DFT results

| compound | symmetry | system | method | Sommerfeld coefficient γ [mJ/(mol K²)] |
|---|---|---|---|---|
| Ge1 Hf4 Ni1 | #97 | - | PBEsol+DMFT | 19.716 |
| Au1 C2 Nb4 S1 | #187 | - | PBEsol+DMFT | 8.576 |
| Cu1 Ga1 O6 W2 | #146 | ε_biax = +0.8% in the (0001) plane | PBEsol+DMFT | 13.78 |
| epsilon-Ni₃N | - | +3% (10-10) biaxial strain, out-of-plane dimension fixed | PBEsol+DMFT | 9.792 |
| Mo1 Se3 Te3 Ti2 | #156 | - | PBEsol+DMFT | 7.578 |
| Co1 Si1 Zr1(001) | #62 | 17.6 Å thick | PBEsol+DMFT | 7.389 |
| Mn2 N1 | #194 | - | PBEsol+DMFT | 9.648 |
| Al2 O1 Ti6 | #164 | at a pressure of 6 GPa | PBEsol+DMFT | 22.374 |